Simulation summary

Within r2SCAN+rVV10, the rubidium calcium yttrium selenide Rb3CaY3Se7 (R3m, no. 160) is found to have a total magnetic moment of 0.00 μB per formula unit.
Within DFT-r2SCAN, intermetallic ZrIr4Be (P4/mmm, no. 123) is found to have a magnetic moment of 0.00 μB/formula unit.